{"formula": "U2S3OCl4", "sg": "R3m", "xc": "HSE06+D3(BJ)", "volume of the unit cell (hexagonal axes, 30 atoms) [Å³]": 742.6}
{"formula": "Si4SnGe3", "sg": "P-43m", "xc": "DFT-PBE", "conventional cell volume [Å³]": 187.2, "number of formula units Z": 1, "volume per atom [Å³]": 23.40}
{"formula": "caesium arsenide (Cs3As)", "sg": "P63cm", "xc": "HSEsol", "cell volume V [Å³]": 1091, "number of atoms in the cell": 24}
{"formula": "LaMnBiO", "sg": "P4/nmm", "xc": "r²SCAN+rVV10", "cell volume [Å³]": 177.0, "number of formula units Z": 2}
{"formula": "ordered GaSe0.5S0.5", "sg": "P-3m1", "xc": "revPBE+D3(BJ)", "unit cell volume [Å³]": 183.0, "number of atoms in the cell": 8, "volume per atom [Å³]": 22.88}
{"formula": "Nb4Co3", "sg": "P6/mmm", "xc": "SOGGA", "cell volume V [Å³]": 97.91, "number of atoms in the cell": 7}
{"formula": "Ba2La2O2Se2S", "sg": "C2/m", "xc": "DFT-r2SCAN", "unit cell volume (Z = 2) [Å³]": 489.5}
{"formula": "Ta2NbRu", "sg": "Fm-3m", "xc": "SevenNet-0 (machine-learned potential)", "unit cell volume (16 atoms) [Å³]": 270.8}
{"formula": "A15 Cr3Ir", "xc": "BLYP", "cell volume (8 atoms) [Å³]": 106.6}
{"formula": "Ti3Al3C", "sg": "Fd-3m", "xc": "DFT-r2SCAN", "conventional cell volume [Å³]": 1604, "number of formula units Z": 16, "volume per atom [Å³]": 14.32}
{"formula": "chalcopyrite CdGeP2", "sg": "I-42d", "xc": "DFT-PBEsol", "unit cell volume (Z = 4) [Å³]": 354.7}
{"formula": "Li3FeF6", "sg": "R3", "xc": "r²SCAN+U", "unit cell volume (hexagonal axes) [Å³]": 294.6, "number of formula units Z": 3, "volume per atom [Å³]": 9.820}
{"formula": "ZrZnBi", "sg": "I4/mmm", "xc": "r²SCAN+D3(BJ)+SOC", "cell volume [Å³]": 267.1, "number of atoms in the cell": 12}
{"formula": "AlSb", "sg": "F-43m", "xc": "DFT-PBE", "unit cell volume [Å³]": 242.0, "number of atoms in the cell": 8, "volume per atom [Å³]": 30.25}
{"formula": "Hf4Mo", "sg": "R-3m", "xc": "PET-OMat-S (machine-learned potential)", "cell volume V (hexagonal axes) [Å³]": 310.8, "number of atoms in the cell": 15}
{"formula": "Ba2PtCmO6", "sg": "Fm-3m", "xc": "DFT-r2SCAN", "cell volume [Å³]": 601.6, "number of atoms in the cell": 40}